Computed values

(331)-oriented Rh2Te surface (Fm-3m)
functional: PBEsol
surface energy: 1.1 J/m2

InMg2Ge (P2_1/m)
functional: r2SCAN
absorption of a small sphere in water (400 to 700 nm): 8.8 μm²/μm³
absorption of a small sphere in water (700 to 1350 nm): 3.9 μm²/μm³

SnCu2La (Pmmn)
functional: r2SCAN
states at the Fermi level: 0.43 per eV per atom

Ga2Pd3Ca2 (C2/m)
functional: r2SCAN
resistivity times mean free path along worst axis: 25.7 ×10⁻¹⁶ Ω m²